Simulation summary

Task: estimate the MACE-MPA-0 (machine-learned potential) result for Ag3Ga2 (C2/m).
Answer: volume of the unit cell 187.2 Å³ and number of formula units Z 2

Task: estimate the TM result for Sr2GeO4 (No. 139).
Answer: conventional cell volume (14 atoms) 183.6 Å³

Q: What does SevenNet-l3i5 (machine-learned potential) give for MnSb (F-43m)?
A: The unit cell volume is 237.6 Å³ and the number of formula units Z is 4.

Q: What does r2SCAN give for InCaKI4 (No. 62)?
A: The conventional cell volume (28 atoms) is 1199 Å³ and the volume per atom is 42.81 Å³.

Task: estimate the PET-OMat-S (machine-learned potential) result for Pt5Cr (No. 123).
Answer: volume of the conventional unit cell (Z = 1) 89.62 Å³ and volume per atom 14.94 Å³

Task: estimate the PBE+U result for Al8GaRu3Eu3 (No. 123).
Answer: unit-cell volume (15 atoms) 283.4 Å³

Task: estimate the r2SCAN result for Sn6AuPd (No. 12).
Answer: cell volume V 867.5 Å³ and number of formula units Z 4

Task: estimate the r2SCAN result for Ni2In-type Mg2Ge.
Answer: conventional cell volume 115.0 Å³ and number of atoms in the cell 6

Task: estimate the PET-OMat-S (machine-learned potential) result for MnScC2 (No. 129).
Answer: unit cell volume (8 atoms) 83.17 Å³

Q: What does vdW-DF-cx give for LaBr2I (R-3m)?
A: The unit cell volume (hexagonal axes, Z = 6) is 798.6 Å³ and the volume per atom is 33.28 Å³.

Task: estimate the r2SCAN result for CuSb2As (No. 99).
Answer: cell volume (Z = 1) 88.72 Å³

Q: What does r2SCAN give for VMoC (P3m1)?
A: The conventional cell volume (Z = 1) is 34.94 Å³.

Task: estimate the r2SCAN result for MgCd6ZnS8 (P-42m).
Answer: volume of the conventional unit cell (16 atoms) 388.2 Å³

Task: estimate the PET-OMat-S (machine-learned potential) result for monoclinic HfO2 (P21/c).
Answer: cell volume (12 atoms) 140.1 Å³ and volume per atom 11.67 Å³

Q: What does r2SCAN give for SnAl2CuSiAs5 (No. 1)?
A: The volume of the unit cell is 228.5 Å³ and the number of atoms in the cell is 10.

Q: What does optB86b-vdW give for fcc Ni?
A: The unit cell volume is 42.50 Å³, the number of atoms in the cell is 4 and the volume per atom is 10.63 Å³.

Q: What does PET-OMAD-S (machine-learned potential) give for Pd2PtTi (No. 123)?
A: The cell volume (Z = 1) is 58.24 Å³.

Task: estimate the PBEsol result for Zn3CdTe4 (P-43m).
Answer: volume of the unit cell 233.8 Å³ and number of formula units Z 1

Task: estimate the HSE06 result for HfMgDyK3O6 (No. 182).
Answer: volume of the conventional unit cell 346.6 Å³ and number of atoms in the cell 24

Q: What does r2SCAN+D4 give for AlAuS2 (No. 72)?
A: The volume of the unit cell (16 atoms) is 345.0 Å³.

Task: estimate the PBEsol result for MoTiN2 (No. 174).
Answer: unit cell volume (12 atoms) 122.6 Å³

Q: What does r2SCAN+rVV10 give for Y2AlO4I (Pbcm)?
A: The cell volume (Z = 4) is 472.0 Å³.

Q: What does optB88-vdW give for RhIrMo2 (No. 123)?
A: The conventional cell volume (Z = 1) is 59.56 Å³.

Q: What does PET-OMat-S (machine-learned potential) give for IrRh2Al4 (Cmmm)?
A: The cell volume V (Z = 2) is 210.8 Å³.